{"formula": "InVO4", "sg": "Cmcm", "xc": "PET-OMAD-S (machine-learned potential)", "frequency of the lowest Γ-point optical mode (negative values denote imaginary frequencies) [1/cm]": 100.5, "mean linear thermal expansivity at 300 K [ppm/°C]": 5.360, "Grüneisen coefficient at a temperature of 300 K": 0.538, "heat capacity at constant pressure (300 K) [J/(mol K)]": 111.90, "entropy S at T = 298.15 K [J/(mol K)]": 118.68}
{"formula": "pyrite-type MgSe2", "xc": "DFT (PBEsol)", "frequency of the lowest Γ-point optical mode (negative values denote imaginary frequencies) [1/cm]": 70.68, "mean linear thermal expansivity at 300 K [ppm/°C]": 12.15, "Grüneisen coefficient at a temperature of 300 K": 1.135, "heat capacity at constant pressure (300 K) [J/(mol K)]": 71.01, "entropy S at T = 298.15 K [J/(mol K)]": 102.09}
{"formula": "GaBAsSb", "sg": "Pmm2", "xc": "DFT (PBEsol)", "frequency of the lowest Γ-point optical mode (negative values denote imaginary frequencies) [1/cm]": 62.99, "mean linear thermal expansivity at 300 K [ppm/°C]": 6.170, "Grüneisen coefficient at a temperature of 300 K": 0.843, "heat capacity at constant pressure (300 K) [J/(mol K)]": 86.92, "entropy S at T = 298.15 K [J/(mol K)]": 111.20}
{"formula": "CaMg2Sb2", "sg": "P-3m1", "case": "at a pressure of 4 GPa", "xc": "DFT (PBEsol)", "frequency of the lowest Γ-point optical mode (negative values denote imaginary frequencies) [1/cm]": 85.73, "mean linear thermal expansivity at 300 K [ppm/°C]": 10.04, "linear thermal expansivity normal to the c-axis at 300 K [ppm/°C]": 8.580, "CTE ∥ c at 300 K [ppm/°C]": 12.97, "Grüneisen coefficient at a temperature of 300 K": 1.162, "heat capacity at constant pressure (300 K) [J/(mol K)]": 118.00}
{"formula": "GeSi9", "sg": "I-4", "xc": "PET-OMAD-S (machine-learned potential)", "frequency of the lowest Γ-point optical mode (negative values denote imaginary frequencies) [1/cm]": 140.2, "mean linear thermal expansivity at 300 K [ppm/°C]": 2.043, "Grüneisen coefficient at a temperature of 300 K": 0.314, "heat capacity at constant pressure (300 K) [J/(mol K)]": 204.1, "entropy S at T = 298.15 K [J/(mol K)]": 213.0}
{"formula": "BeSnSb2", "sg": "I-42d", "xc": "r2SCAN meta-GGA", "frequency of the lowest Γ-point optical mode (negative values denote imaginary frequencies) [1/cm]": 60.36, "mean linear thermal expansivity at 300 K [ppm/°C]": 5.991, "Grüneisen coefficient at a temperature of 300 K": 0.709, "heat capacity at constant pressure (300 K) [J/(mol K)]": 89.96, "entropy S at T = 298.15 K [J/(mol K)]": 136.56}
{"formula": "TaSi", "sg": "P213", "xc": "PET-OMAD-S (machine-learned potential)", "frequency of the lowest Γ-point optical mode (negative values denote imaginary frequencies) [1/cm]": 109.6, "mean linear thermal expansivity at 300 K [ppm/°C]": 6.550, "Grüneisen coefficient at a temperature of 300 K": 1.539, "heat capacity at constant pressure (300 K) [J/(mol K)]": 45.30, "entropy S at T = 298.15 K [J/(mol K)]": 57.36}
{"formula": "Ga3AlP2N2", "sg": "Cmm2", "xc": "PET-OMAD-S (machine-learned potential)", "frequency of the lowest Γ-point optical mode (negative values denote imaginary frequencies) [1/cm]": 122.5, "mean linear thermal expansivity at 300 K [ppm/°C]": 5.115, "Grüneisen coefficient at a temperature of 300 K": 0.817, "heat capacity at constant pressure (300 K) [J/(mol K)]": 161.12, "entropy S at T = 298.15 K [J/(mol K)]": 168.16}